Calculated properties

## SrCaSiO4 [Cmcm]
EV93 results
average electron effective mass: 0.64 mₑ

## Tl₂U₂Se₅ [Cmce, No. 64]
r2SCAN+rVV10 results
Tl 6s PDOS per atom integrated over occupied states: 1.9
occupied Tl 6s band center relative to the valence band maximum: -4.71 eV
Tl 6p PDOS per atom integrated over occupied states: 0.9
U 6d PDOS per atom integrated over occupied states: 2.4
U 5f PDOS per atom integrated over occupied states: 2.9
occupied U 5f band center relative to the valence band maximum: -0.84 eV

## ZrSnGe₂ [C2/m, No. 12]
r²SCAN results
enthalpy of formation: -0.40 eV/atom

## PtIn₆Bi₂ [P6̄2m, No. 189]
r2SCAN+rVV10 results
ε″ (interband, 3 eV): 12
ε″ (interband, 5 eV): 4.0

## MgCu2-type BaPt₂ (111), outermost layer half a plane of Pt, subsurface Ba
r²SCAN results
surface energy γ: 0.90 J/m2

## Ca₂MnZn₃Ge₄ [P4̄m2, No. 115]
r²SCAN results
Mn 3d PDOS per atom integrated over occupied states: 5.6
Mn 3d-band center vs. EF (occupied states): -3.07 eV
Zn 3d PDOS per atom integrated over occupied states: 9.9
Zn 3d-band center vs. EF (occupied states): -7.88 eV
Ge 4s PDOS per atom integrated over occupied states: 1.7
Ge 4s-band center vs. EF (occupied states): -8.71 eV

## AgCuSe₂ [C2/m, No. 12]
r²SCAN results
density of states at the Fermi level: 0.24 per eV per atom

## Fd-3m TiW(111) [bcc (111)] on R-3m GaGeTe(0001)
r2SCAN+rVV10 with HSE06 band edges results
remark: this method failed a lab check: a barrier's change between two metals on one substrate
Schottky barrier height for electrons: 0.79 eV
Schottky barrier height for holes: 0.01 eV